Computed values

Measurements on WS2 (R3m) find an optical gap of 2.07 eV (3R). Within HSE06@PBE, rhombohedral WS2 is found to have a computed VBM–CBM gap of 1.37 eV.